DFT results

Heusler GeLiNi2 by DFT (r2SCAN) → density 7.38 g cm⁻³, cohesive energy (E_coh) 4.01 eV atom⁻¹, N(E_F) 0.59 per eV per atom
B2Hf2Mo [P4/mbm] by DFT (r2SCAN) → computed band gap 0.00 eV
LaNi2Sn2 [P4/nmm] by DFT (PBE) → density 7.91 g cm⁻³, energy relative to competing phases -18 meV per atom, cohesive energy (E_coh) 4.58 eV atom⁻¹, N(E_F) 0.72 per eV per atom
F3Mg3N [Pm-3m], (111) biaxial strain, ε = +2.4% by GW (G₀W₀@PBE) → computed band gap 5.96 eV
IrO2 [P42/mnm], +2% uniaxial strain along [001] by PET-OMAD-S (machine-learned potential) → lowest optical phonon frequency at Γ (imaginary shown as negative) 169.9 cm-1
TaZr [Pm-3m] by PET-OMat-S (machine-learned potential) → G_H 8.64 GPa, VRH-averaged elastic modulus E 25.29 GPa, total-energy difference E − E_P-3m1 -37.15 meV per atom, ν_VRH 0.464
CoGa2Li [Fm-3m] by DFT (r2SCAN) → density 6.97 g cm⁻³, energy relative to competing phases 52 meV per atom, cohesive energy (E_coh) 3.22 eV atom⁻¹, N(E_F) 0.51 per eV per atom
F6K2NaSb [Fm-3m] by DFT (r2SCAN) → net magnetic moment μ 0.00 μB/atom
NbS2Sn [P6_3/mmc] by DFT (r2SCAN) → minimum plasma frequency over polarization directions 2.07 eV, solar absorptance of a flat surface 50 %, LSPR quality factor −ε′/ε″ (λ = 633 nm) 0.00, spectral reflectance at 633 nm 45 %, daylight transmittance at a film thickness of 10 nm 44 %
Cl6Li2Pt [P-31m] by TASK → computed band gap 2.54 eV
TlBiO2 [P2/c] by hybrid DFT (HSE06) → ΔH_f -0.90 eV atom⁻¹
Li5OP [C2/m] by r²SCAN+rVV10 → net magnetic moment μ 0.00 μB/atom